Calculated properties

crystal	space group	method	result
PbSnSe2	#129	r²SCAN	volume of the conventional unit cell 228.0 Å³; number of atoms in the cell 8
GaSb (gallium antimonide)	#136	AM05	volume of the conventional unit cell 243.9 Å³; number of atoms in the cell 8; volume per atom 30.48 Å³
LaBi2Pb	#123	PBEsol	volume of the conventional unit cell 119.7 Å³; number of formula units Z 1
FeCoPt2	R3m	MACE-MPA-0 (machine-learned potential)	volume of the conventional unit cell (hexagonal axes) 166.8 Å³; number of formula units Z 3; volume per atom 13.90 Å³
Nb2Cr3Mo	#166	PBEsol	volume of the conventional unit cell (hexagonal axes, 18 atoms) 258.1 Å³
PrTaO4 (praseodymium orthotantalate)	#14	r²SCAN	volume of the conventional unit cell (Z = 4) 322.8 Å³
ZnIn2Se4 (zinc indium selenide)	#82	PBE	volume of the conventional unit cell 400.0 Å³; number of atoms in the cell 14
Ca8Ge15MoO40	#6	r2SCANh	volume of the conventional unit cell (64 atoms) 693.1 Å³; volume per atom 10.83 Å³